First-principles data

compound	symmetry	case	method	result
YRh4Zn8	I4/mmm	-	r2SCAN meta-GGA	ε2^inter(0.5 eV) 122; ε2^inter(0.75 eV) 45; ε2^inter(1 eV) 28; ε2^inter(1.25 eV) 17; ε2^inter(1.5 eV) 12; ε2^inter(2 eV) 10
RhPd7Pt4	P-3m1	-	r2SCAN meta-GGA	rhodium site moment 1.11 μ_B
Ga2SeS2	Imm2	holes	HSE06 + SOC	Seebeck coefficient (1e+18 cm⁻³ doping, 900 K) 698 μV/K; Seebeck coefficient (1e+19 cm⁻³ doping, 900 K) 500 μV/K; Seebeck coefficient (1e+20 cm⁻³ doping, 900 K) 304 μV/K; Seebeck coefficient (1e+21 cm⁻³ doping, 900 K) 122 μV/K
melilite-type Eu2MgSi2O7	-	-	r2SCAN meta-GGA	per-atom electron population of the occupied Eu(5d) states 0.8; occupied Eu 5d band centre relative to the VBM -6.81 eV; per-atom electron population of the occupied Eu(4f) states 7.0; occupied Eu 4f band centre relative to the VBM -0.08 eV; per-atom electron population of the occupied Si(3p) states 0.8; occupied Si 3p band centre relative to the VBM -8.20 eV
ordered Ba0.75Sr0.25O	Pm-3m	-	r2SCAN meta-GGA	splitting of the top two valence bands 0.00 eV
C8H24Cl6N2Re	Fm-3m	-	r2SCAN+rVV10	shortest H–C bond length 1.09 Å; shortest N–C bond length 1.49 Å; shortest Re–Cl bond length 2.37 Å
Mg2Al3Sn	R-3m	-	r2SCAN meta-GGA	nearest-neighbour spacing d(Al–Al) 2.66 Å; shortest Al–Sn bond length 2.94 Å; shortest Mg–Al bond length 3.12 Å
In4SnSe4	Pa-3	-	r2SCAN meta-GGA	electron effective mass 0.13 m₀